Simulation summary

Rb2Cd3ScF12 (space group R-3m) / DFT (r2SCAN) / spin polarisation of current: -45 %
KCoTaS3 (space group P21/m) / DFT (r2SCAN) / spin polarisation of current: 4 %
Pu2Cs2Cl7 (space group Cmmm) / r²SCAN+U / spin polarisation of current: 100 %
MnHgKBr6 (space group P-31c) / r²SCAN+U+rVV10 / spin polarisation of current: 100 %
NiLiCs2Br6 (space group P-3m1) / r²SCAN+U+rVV10 / spin polarisation of current: 99 %
Ga2Ca5N4 (space group Cmce) / DFT (r2SCAN) / spin polarisation of current: 4 %
Cu2Rb2CsCl6 (space group C2/m) / r²SCAN+U+rVV10 / spin polarisation of current: -100 %
PaZrBr5 (space group P21/m) / r²SCAN+rVV10 / spin polarisation of current: -24 %